{"formula": "TaW", "sg": "Fd-3m", "xc": "the RPA on the bulk modulus (on r2SCAN's orbitals)", "bulk modulus by the RPA [GPa]": 267}
{"formula": "Ca2In3Ge2", "sg": "Cmmm", "xc": "DFT (r2SCAN)", "shear modulus [GPa]": 20.1, "Young's modulus [GPa]": 52.4, "Poisson ratio": 0.30, "density [g/cm³]": 5.34, "hydrostatic bulk modulus [GPa]": 43.9, "universal anisotropy index": 1.4}